Calculated properties

When TiCuZnSn (space group Pmmm) is calculated with HSE06, the conventional cell volume is 64.48 Å³ and the number of atoms in the cell is 4.